Q: What does r2SCAN + SOC give for hole carriers in half-Heusler MgCuBi in F-43m, #216 (remark: The undoped crystal's own electrons and holes change the coefficient by 10 μV/K or more up to 10²¹ per cm³ at 300 K, up to 10²¹ at 600 K and up to 10²¹ at 900 K, and the second set's often at heavier doping and lower temperature too. Those values, of which some even have their sign reversed, hang on the overlap, and on giving electrons and holes the same relaxation time. r2SCAN can close a real gap. HSE06 gives these bands no gap)?
A: The Seebeck coefficient S at room temperature and doping concentration 1e+18 cm⁻³ is -3 μV/K, the Seebeck coefficient S at room temperature and doping concentration 1e+19 cm⁻³ is -3 μV/K, the Seebeck coefficient S at room temperature and doping concentration 1e+20 cm⁻³ is -3 μV/K and the Seebeck coefficient S at room temperature and doping concentration 1e+21 cm⁻³ is 0 μV/K.

Task: estimate the r²SCAN result for Y2CdGe2 in P4/mbm, #127 (remark: metallic, and in good metals electrons carry most of the heat).
Answer: B/G ratio 1.54, longitudinal wave speed c_L 4.82 km s⁻¹, transverse sound velocity 2.84 km s⁻¹, average speed of sound 3.15 km s⁻¹, Debye temperature (Θ_D) 333 K and minimum phonon thermal conductivity 0.74 W/m·K

Task: estimate the r²SCAN result for Ca2Zn6In in P-3m1, #164.
Answer: real part of the relative permittivity at 633 nm -19 and optical dielectric constant (imaginary part, 633 nm) 16

Q: What does HSE give for potassium plumbate in Pnma, #62?
A: The calculated minimum direct band gap is 2.74 eV, the calculated band-gap energy (incl. SOC) is 2.74 eV and the calculated direct band gap with SOC is 2.74 eV.

Q: What does r²SCAN give for CaPd in Cmcm, #63?
A: The hyperbolic spectral bandwidth Δ(ħω) is 0.00 eV and the average interband ε₂ between 800 and 2500 nm is 32.

Task: estimate the r2SCAN + SOC result for Li2MgGeS4 in Pmn21, #31.
Answer: valence-band spin splitting 2 meV and conduction-electron spin splitting 0.00 meV

Q: What does PBE0 give for a C–Si defect pair (CO–SiZr) in monoclinic zirconium oxide (remark: the host may rearrange around C_O(+4))?
A: The binding energy E_b (positive if bound) for (C_O-Si_Zr)^{••••} formed from C_O^{••••} + Si_Zr^{×} is 3.01 eV.

Q: What does HSE give for In2GaAlSb3As in P1, #1?
A: The atomic volume is 30.2 A^3/atom.